Calculated properties

Task: estimate the r2SCAN+U result for monoclinic CoMnSeO<sub>6</sub> in C2/c.
Answer: absolute value of eQV_zz/h at the manganese nucleus 36.4 MHz, highest Mn NQR frequency 10.7 MHz, principal component of the electric field gradient at the selenium site 3.75 ×10²¹ V/m² and (V<sub>xx</sub> − V<sub>yy</sub>)/V<sub>zz</sub> at the Se site 0.57